When Y3Cu3AlIn2 (space group Amm2) (Amm2 order with 33% unlike pairs) is calculated with MACE-MPA-0 (machine-learned potential), the energy measured from that of the Amm2 ordering with an unlike-pair fraction of 67% is 3.443 meV atom⁻¹.